B-Ta2O5 [C2/c], Ru on Ta's site; HSE06; spectral width of the emission at T = 300 K (e⁻ capture, initial q = 0): 0.65 eV
fcc Cu (100)/orthorhombic YAlO₃ (100) stack; r2SCAN+rVV10 (remark: this method failed a lab check: work of separation); ideal work of separation: 1.25 J/m2
Fe2Co3Al [Cmmm]; r2SCAN; bulk modulus B: 205 GPa
Nb₃CS₃ [P2₁/m, No. 11]; r2SCAN; mean imaginary part of the interband dielectric function from 800 to 2500 nm: 17